| crystal | space group | theory | remark | result |
|---|---|---|---|---|
| Ga2SiS | P-4m2, #115 | HSE06 hybrid DFT | - | magnetic moment per formula unit 0.00 μB |
| orthorhombic Ca2Si | - | r2SCAN meta-GGA | - | total spin moment per formula unit 0.00 μB |
| K2ZnSi4 | P-4m2, #115 | HSE06 hybrid DFT | - | total magnetic moment 0.00 μB per formula unit |
| Y5Ru2Rh2 | I4/mmm, #139 | r²SCAN+rVV10 | - | total magnetic moment per formula unit 0.00 μB |
| Rb2TiSe3 | Cmcm, #63 | r²SCAN+rVV10 | - | total spin moment 0.00 μB/formula unit |
| IrTl2BiO8 | Cmmm, #65 | TM | another spin order may be lower | net magnetic moment 1.66 μB per formula unit |
| HfWI7 | Cm, #8 | r²SCAN+rVV10 | - | total magnetic moment 0.00 μB/formula unit |
| RhTi2Te4 | C2/m, #12 | r2SCAN meta-GGA | - | total magnetic moment 0.00 μB per formula unit |
| ReOs9 | R3m, #160 | r2SCAN meta-GGA | - | magnetic moment 0.00 μB per formula unit |
| NiO | R-3m, #166 | LDA+U | - | magnetic moment per formula unit 0.00 μB |
| HfZrCoSi2 | I-4m2, #119 | DFT (PBEsol) | another spin order may be lower | magnetic moment 1.01 μB per formula unit |
| CoPt2Ni | Pmmm, #47 | DFT (PBEsol) | - | magnetic moment per formula unit 3.36 μB |
| NaTl3Se4 | I422, #97 | r²SCAN+rVV10 | - | total spin moment 0.00 μB/formula unit |
| Fe7TlN2 | P4/mmm, #123 | WC | another spin order may be lower | M_tot 12.95 μB per formula unit |
| C15 ScNi2 | - | LAK | - | total magnetic moment 0.00 μB/formula unit |
| MoSbF | P-6m2, #187 | r2SCAN meta-GGA | another spin order may be lower | magnetic moment 1.02 μB/formula unit |